First-principles data

| formula | space group | method | E_hull [meV/atom] | atomization energy per atom [eV atom⁻¹] | density of states at the Fermi energy [per eV per atom] | bare Sommerfeld coefficient [mJ/(mol K²)] | volumetric mass density [g/cm^3] |
|---|---|---|---|---|---|---|---|
| Ba₃CuGa₃ | C2/m | r2SCAN meta-GGA | 88 | 2.98 | 0.57 | 9.45 | 5.23 |
| Sr3Pd2Ga | Pnma | r2SCAN meta-GGA | 32 | 3.31 | 0.63 | 8.94 | 5.13 |